With r2SCAN, we obtain for Nd₂SiO₅ (space group P2₁/c) an electron effective mass at 7° from the normal to the bc plane of 0.97 m_0, a me*[010] of 1.6 m_0 and a conduction-band effective mass at 7° from the c axis of 3.2 m_0. Calculations on BiFeCr₂O₈ (bismuth iron chromium oxide) (space group C2/m) with r²SCAN+U shifted to the HSE06 gap yield an index of refraction at 589 nm along a principal axis tilted 16° from a of 2.57, a refractive index along the b axis at 589 nm of 3.06 and a refractive index (589 nm, 17° from c) of 3.32. With optPBE-vdW, we obtain for Bi₂STeBr₂ (space group P3m1) (at the lattice parameters of Bi₂STeCl₂) a minimum optical phonon frequency ω_min at the Γ point (imaginary modes negative) of 23.44 1/cm. Calculations on CsLaTeS (space group R3m) with r²SCAN+rVV10 shifted to the HSE06 gap yield a long-wavelength refractive index of 2.31, a high-frequency dielectric constant of 5.33, a refractive index at 589 nm of 2.51, a Δn (long-wavelength limit) of 0.089, a birefringence at 589 nm of 0.160 and a direct optical absorption onset E_onset at 1 μm⁻¹ of 2.78 eV. Calculations on the Ca-Sc-Fe compound CaSc₃Fe (space group Pm-3m) with r2SCAN yield an orbital-resolved DOS at EF for Ca 3d (eV⁻¹ per Ca atom) of 0.59, an orbital-resolved DOS at EF for Sc 3d (eV⁻¹ per Sc atom) of 0.75 and an orbital-resolved DOS at EF for Fe 3d (eV⁻¹ per Fe atom) of 0.22. Calculations on Sr₂GeSe₂S₂ (space group Ama2) with r²SCAN+rVV10 and r²SCAN yield a stiffness matrix element C11 of 68.3 GPa, a stiffness matrix element C12 of 20.9 GPa, a stiffness matrix element C13 of 33.0 GPa, a stiffness matrix element C22 of 57.6 GPa, a stiffness matrix element C23 of 23.9 GPa and a stiffness matrix element C33 of 82.7 GPa. Calculations on CrFeAs₄ (chromium iron arsenide) (space group P2/m) with r2SCAN yield an average partial charge on chromium by Bader partitioning of 0.92 e, an average partial charge on iron by Bader partitioning of 0.40 e and an average partial charge on arsenic by Bader partitioning of -0.33 e. With r2SCAN, we obtain for Ca₁₉Ag₈N₇ (calcium silver nitride) (space group Fm-3m) a G of 22.0 GPa, a Young's modulus of 57.2 GPa, a Poisson's coefficient ν of 0.30, a mass per unit volume of 3.77 g/cm^3, a bulk modulus of 47.7 GPa and a universal elastic anisotropy (AU) of 0.18. With r2SCAN, we obtain for Ca₃Pt₂Zn₂As₄ (calcium platinum zinc arsenide) (space group P-3m1) a free-carrier plasma frequency of 3.78 eV, a vF,rms of 6.30 ×10⁵ m/s, a ρ·λ of 25.7 ×10⁻¹⁶ Ω m², a lowest plasma frequency ωp of 0.49 eV, a largest principal value of ωp of 4.61 eV and a ρλ along the most favorable axis of 17.3 ×10⁻¹⁶ Ω m². Calculations on SrBeGeO₄ (space group I-4) with r2SCAN yield a Be NQCC (absolute value) of 0.269 MHz, a highest Be NQR frequency of 0.134 MHz, a principal component of the electric field gradient at the germanium site of 1.27 ×10²¹ V/m², a quadrupole asymmetry parameter for germanium of 0.00, a Ge NQCC (absolute value) of 6.02 MHz and a highest Ge NQR frequency of 1.00 MHz. With r²SCAN+SOC, we obtain for Ba₂ScRuO₆ (barium scandium ruthenium oxide) (space group Fm-3m) a MAE per unit volume of 0.15 MJ/m³ and a MCA energy of 0.13 meV per magnetic atom. Calculations on Sc₄As₃Se (space group Cmmm) with r2SCAN yield a principal component of the electric field gradient at the selenium site of -0.90 ×10²¹ V/m² and a quadrupole asymmetry parameter for selenium of 0.29. With r²SCAN+rVV10, we obtain for Fm-3m lithium hydride (100) deposited on I4mm BST50(110) [perovskite (100)] an ideal work of separation (W_sep) of 1.51 J/m², a minimum atom–atom distance between film and substrate of 1.96 Å and an interfacial dipole of -0.230 eV. With r2SCAN, we obtain for the Ba-La-Ru compound BaLa₂Ru (space group Pmmn) a mass per unit volume of 5.53 g/cm^3. With r2SCAN, we obtain for AgAl3As2Se2 (space group P-4m2) a max. EO coefficient rij of 1.36 pm/V, a maximum electro-optic figure of merit n³r of 25.6 pm/V and a largest electro-optic n³r normalised to the permittivity along the field of 2.75 pm/V. With r²SCAN+rVV10, we obtain for PrAl₃Br₁₂ (praseodymium aluminum bromide) (space group P3₁21) a G of 4.8 GPa, a Young's modulus of 12.4 GPa, a Poisson's coefficient ν of 0.29, a mass per unit volume of 3.49 g/cm^3, a bulk modulus of 9.6 GPa and a universal elastic anisotropy (AU) of 0.42. Calculations on GeSbF₅ (space group P1) with r²SCAN+rVV10 yield a B/G ratio of 1.87, a vl of 2.57 km s⁻¹, a transverse speed of sound of 1.44 km s⁻¹, an average speed of sound of 1.60 km s⁻¹, a θD of 190 K and a glass limit of κ_lat of 0.48 W/m·K. With r2SCAN, we obtain for InAlO2 (space group R-3m) (at 600 K) (remark: These force constants put the top of the spectrum at 704 cm⁻¹, where frozen waves give 798, so the fit is doubtful; metallic, and in good metals electrons carry most of the heat; the lattice part leaves out scattering by electrons, so may be too high) an a-axis lattice thermal conductivity of a single 100 nm grain of 14 W/m·K, a b-axis lattice thermal conductivity of a single 100 nm grain of 14 W/m·K and a c-axis κph within one 100 nm crystallite of 4.2 W/m·K. With r²SCAN and r²SCAN+rVV10, we obtain for Ba4SbAsO (space group I4mm) a high-frequency dielectric constant of 7.72, an ε_ion of 18.1, a RI of 2.78, a double refraction of 0.051, a below-bandgap Fresnel reflectance of 0.221 and an electronic polarizability of 39.8 Å³ per formula unit. With r2SCAN, we obtain for Sr₂HfSnO₆ (strontium hafnium tin oxide) (space group P2₁/c) a mean atomic volume of 13 Å³ per atom. With r²SCAN+rVV10, we obtain for Sr₆P₂NS (space group P2₁/c) a n(P 3p) per atom summed over filled states of 4.9, an occupied P 3p band center relative to the Fermi level of -2.50 eV, a n(N 2p) per atom summed over filled states of 4.9, an occupied N 2p band center relative to the Fermi level of -2.23 eV, a n(S 3p) per atom summed over filled states of 5.4 and an occupied S 3p band center relative to the Fermi level of -4.19 eV. With r2SCAN, we obtain for La₃Ni₂Ge₄ (lanthanum nickel germanide) (space group C2/m) a reflectance at a wavelength of 450 nm of 44 %, a reflectance at a wavelength of 550 nm of 42 %, a reflectance at a wavelength of 633 nm of 40 % and a reflectance at a wavelength of 650 nm of 40 %. With r²SCAN with HSE06 band edges, we obtain for Vac_N in γ-TaON (4i site at (0.05, 0, 0.86), under the growth conditions most favorable for the defect) (remark: further charges may be stable) a defect formation energy at mid-gap of 0.18 eV. Calculations on ErCuO₂ (erbium copper oxide) (space group R-3m) with r²SCANh (remark: 4f moments left out) yield a total magnetic moment per atom of 0.0 μB/atom. With r²SCAN+rVV10, we obtain for the PtTe–monolayer zirconium disulfide interface an unrelaxed W_sep of 0.297 J/m², an equilibrium interlayer distance deq of 3.33 Å, a work function Φ of the contact of 4.782 eV and a change in E_vac after adding the 2D layer of 0.547 eV. With r²SCAN+rVV10, we obtain for LiTl₂U₂S₆ (lithium thallium uranium sulfide) (space group C2/m) a heat of formation of -1.3 eV atom⁻¹. Calculations on PdPtCu6 (space group P4/mmm) with r2SCAN yield an imaginary part of the dielectric constant due to interband transitions at 3 eV of 10 and an imaginary part of the dielectric constant due to interband transitions at 5 eV of 4.8. Calculations on amorphous Sb49Ge14Se20Te17 with r²SCAN with HSE06's shift (remark: a learned potential made the glass) yield a refractive index at 1550 nm of 5.316. Calculations on HgP₂ (mercury phosphide) (space group R3m) with r²SCAN+rVV10 yield a G of 17.7 GPa, a Young's modulus of 45.3 GPa, a Poisson's coefficient ν of 0.28, a mass per unit volume of 6.40 g/cm^3, a bulk modulus of 27.9 GPa and a universal elastic anisotropy (AU) of 12. Calculations on C9H5CrNO4 (space group P21/c) with r²SCAN+rVV10 yield a n(C 2p) per atom summed over filled states of 2.5, a barycentre of the filled part of the C 2p band referenced to the valence band edge Ev of -5.77 eV, a n(O 2p) per atom summed over filled states of 4.5 and a barycentre of the filled part of the O 2p band referenced to the valence band edge Ev of -5.99 eV. Calculations on the La-Sc-Al compound LaSc₅Al₃ (space group P6₃/mcm) with r2SCAN yield a nearest-neighbour Sc–Al distance of 2.77 Å, a shortest La–La distance of 3.13 Å and a shortest Sc–Sc distance of 3.13 Å. Calculations on Ta₅Sb₄ (tantalum antimonide) (space group I4/m) with r2SCAN (remark: without LO-TO splitting) yield a highest optical phonon frequency at Γ of 211 1/cm.